DFT results

[r²SCAN+rVV10] tetragonal Bi₂BrIO₂ (P4mm, No. 99): average volume per atom = 22.7 Å³ per atom
[r²SCAN+U] monoclinic Ba₂F₆V (P2₁/c, No. 14): average volume per atom = 17.1 Å³ per atom